MnP-type IrSi (Pnma) by r2SCAN meta-GGA => unit cell volume 113.4 Å³, number of formula units Z 4, volume per atom 14.18 Å³
Tl2Cd2Te3 (Pnma) by r2SCAN meta-GGA => volume of the unit cell 984.5 Å³, number of formula units Z 4, volume per atom 35.16 Å³
In3Au3Sr (Pmmn) by r2SCAN meta-GGA => unit cell volume (Z = 2) 328.7 Å³
CoCaTl2F6 (R-3m) by r2SCAN+U => cell volume (hexagonal axes) 471.3 Å³, number of atoms in the cell 30
cubic Laves phase Zn2Zr by DFT (PBE) => conventional cell volume (24 atoms) 397.1 Å³
Cd2AgCu3Si2Te8 (C2) by r2SCAN meta-GGA => unit cell volume (32 atoms) 923.1 Å³, volume per atom 28.85 Å³
hexagonal NbSi2 by r2SCAN meta-GGA => unit cell volume 130.9 Å³, number of atoms in the cell 9, volume per atom 14.54 Å³
Bi2PtLi (P-3m1) by r2SCAN meta-GGA => volume of the conventional unit cell (Z = 1) 93.16 Å³
Sb3Se4 (R-3m) by rVV10 => unit cell volume (hexagonal axes, 21 atoms) 597.1 Å³
SnSr4I4 (C2/m) by r2SCAN+rVV10 => cell volume 759.4 Å³, number of formula units Z 2
ErZn2Ga2 (I4/mmm) by r2SCAN meta-GGA => volume of the unit cell 176.2 Å³, number of formula units Z 2
CuTi6Te2 (P-62m) by SCAN => cell volume V 156.1 Å³, number of formula units Z 1
Zn2NaRbP2 (P4mm) by r2SCAN+D4 => volume of the conventional unit cell 134.9 Å³, number of formula units Z 1
RbIrS2 (P63/mmc) by DFT (PBEsol) => volume of the unit cell (8 atoms) 163.5 Å³, volume per atom 20.44 Å³
double perovskite TaScCa2O6 by r2SCAN+U+rVV10 => cell volume 241.8 Å³, number of atoms in the cell 20, volume per atom 12.09 Å³
VNbN2 (P-6m2) by DFT (PBEsol) => cell volume (4 atoms) 38.23 Å³
Cs2TeI6 (Fm-3m) by DFT-LDA => cell volume V (Z = 4) 1459 Å³
IrRu3Sc4 (Im-3m) by r2SCAN meta-GGA => conventional cell volume (16 atoms) 262.6 Å³
LuRb3Br6 (R-3) by DFT-LDA => unit cell volume (hexagonal axes) 1088 Å³, number of atoms in the cell 30
TlBiPo2 (P63/mmc) by r2SCAN+rVV10 => unit-cell volume (8 atoms) 295.3 Å³, volume per atom 36.91 Å³
SrCrAsF (P4/nmm) by r2SCAN meta-GGA => volume of the unit cell (8 atoms) 151.4 Å³, volume per atom 18.92 Å³
TiZrSi4 (Amm2) by DFT (PBEsol) => unit cell volume 181.5 Å³, number of formula units Z 2
GaRh6Mo (P4/mmm) by r2SCAN meta-GGA => unit cell volume 111.1 Å³, number of formula units Z 1
skutterudite Os4PrAs12 by r2SCAN meta-GGA => unit-cell volume 629.7 Å³, number of atoms in the cell 34
PbSiN2 (R3m) by PET-MAD-S 1.6+D3(BJ) (machine-learned potential) => unit-cell volume (hexagonal axes) 180.3 Å³, number of formula units Z 3
NbBGe2 (R3m) by SevenNet-0 (machine-learned potential) => volume of the unit cell (hexagonal axes, Z = 3) 181.7 Å³
HgRbCsTe (F-43m) by WC => unit cell volume (16 atoms) 644.9 Å³, volume per atom 40.30 Å³
Ti2HfAl2O9 (R-3c) by r2SCAN meta-GGA => cell volume (hexagonal axes) 845.9 Å³, number of formula units Z 6
CuDyGe (P63mc) by r2SCAN+D3 => conventional cell volume (6 atoms) 109.8 Å³
SmKGeSe4 (P21) by r2SCAN meta-GGA => unit cell volume 413.3 Å³, number of atoms in the cell 14
cubic perovskite NbBaO3 (Pm-3m) by DFT (PBEsol) => cell volume V 67.87 Å³, number of formula units Z 1
NiB (Pm-3m) by DFT (PBE) => unit-cell volume 15.95 Å³, number of atoms in the cell 2